First-principles data

Within r2SCAN+U, with HSE06's ε∞, the strontium vanadium oxide Sr4V4O11 (space group Pm, #6) is found to have a maximum zone-center phonon frequency with LO-TO splitting of 790 cm⁻¹ and a static birefringence of 2.001. Within DFT (PBEsol), the francium cadmium chloride FrCdCl3 (space group Pm-3m, #221) (sheared by +2.25% between the [110] and [001] axes) is found to have a lowest optical phonon frequency at Γ (imaginary shown as negative) of 44.17 cm⁻¹, a mean high-frequency relative permittivity of 3.696 and a long-wavelength index of refraction (isotropic average) of 1.923. Mg3Zr12Zn (space group P4/mmm) was studied in r2SCAN meta-GGA, where its transition temperature Tc calculated with μ* set to 0.10 equals 2.7 K and its transition temperature Tc calculated with μ* set to 0.16 equals 1.0 K. Within r2SCAN meta-GGA, intermetallic Ca2GaSn4 (space group I4/mmm, #139) is found to have a modulus of elasticity in shear of 22.7 GPa, a Young's modulus of elasticity of 58.2 GPa, a negative ratio of transverse to axial strain of 0.28, a ρ_calc of 5.38 g cm⁻³, a modulus of hydrostatic compression of 42.7 GPa and a universal anisotropic index of 0.49. TiHgTeO6 (space group P-31c, #163) was studied in HSE06 hybrid DFT, where its calculated minimum direct energy gap equals 3.25 eV, its calculated band-gap energy (incl. SOC) equals 2.92 eV and its calculated SOC-corrected minimum direct gap equals 3.18 eV. Within r2SCAN+rVV10, Pb2K2Te2S (space group C2/m, #12) is found to have an EFG Vzz (K) of 2.37 ×10²¹ V/m², an EFG asymmetry parameter η at the K site of 0.85, a magnitude of e²qQ/h at the K site of 3.45 MHz, a highest ν_NQR(K) of 1.92 MHz, an EFG Vzz (Pb) of 12.0 ×10²¹ V/m² and an EFG asymmetry parameter η at the Pb site of 0.83. The point defect F_O in KH3Se2O8 (space group P2_1/c, #14) (Wyckoff position 4e at (0.38, 0.22, 0.88)) was studied in HSE06 hybrid DFT, where its transition level ε(+/−) measured from the VBM equals 2.77 eV and its transition level ε(+/−) measured down from the CBM equals 3.05 eV. intermetallic Sr2CdAl7 (space group P-4m2, #115) was studied in DFT-LDA, where its cell volume per atom equals 21.4 A^3/atom. AlNbO4 (space group F-43m) (at 8 GPa) was studied in DFT (PBEsol), where its lowest optical phonon frequency at Γ (imaginary shown as negative) equals -152.1 cm⁻¹, its mean high-frequency relative permittivity equals 2.316, its long-wavelength index of refraction (isotropic average) equals 1.522 and its Δn (ne − no) equals 0.000. CaGa2As2O7 (space group R32) was studied in HSE06+BSE, where its exciton binding energy (lowest direct state) equals 1.119 eV, its first bright exciton energy EX equals 4.322 eV and its real part of the complex refractive index at 589 nm with excitonic effects equals 1.935. Within r2SCAN+rVV10, the yttrium chromium niobium oxide YCrNbO7 (space group P-1, #2) is found to have a cell volume per atom of 14.5 A^3/atom. Within HSE06 hybrid DFT, orthorhombic AlAgO2 is found to have a calculated minimum direct energy gap of 2.64 eV. Within r2SCAN meta-GGA, Co2La2Si2I (space group I4/mmm, #139) is found to have an E_f of -0.88 eV atom⁻¹. A dilute Lu solute in Ti3SiN (space group Cmcm, #63) was studied in r2SCAN meta-GGA, where its enthalpy of solution of Lu substituting for Ti equals 0.34 eV, its Ti-site substitutional solution enthalpy of Lu at solute saturation equals 1.12 eV and its relaxation volume of Lu on the Ti site equals 8.3 Å³. amorphous Hf–Al–Si–Zr–O–N (16.3 at.% Hf, 10.8 at.% Al, 6.3 at.% Si, 3.7 at.% Zr, 50.9 at.% O and 11.9 at.% N) was studied in r2SCAN+rVV10 (remark: a learned potential made the glass), where its density d equals 6.28 g cm⁻³. Within DFT (PBEsol), K2AgIrH6 (space group P-3m1) is found to have a Hill shear modulus of 11.61 GPa, a Young's modulus (Voigt–Reuss–Hill average) of 30.03 GPa, a C11 of 36.44 GPa, a C12 of 12.08 GPa and a C13 of 0.56 GPa.